Within r²SCAN, against HSE06's band edges, a silver dopant on a zinc site in Zn2SnSiP4 in I-4, tetragonal is found to have a defect's acceptor level, above the valence-band top of 0.57 eV and a defect's deepest level, from the nearer band edge of 0.57 eV.

A tantalum dopant on a molybdenum site in W3MoSe8 in P-6m2, hexagonal was studied in a hydrogen-like model (on r²SCAN+rVV10's band mass) (remark: a hydrogen-like estimate), where its defect's acceptor level, above the valence-band top equals 0.10 eV and its defect's deepest level, from the nearer band edge equals 0.10 eV.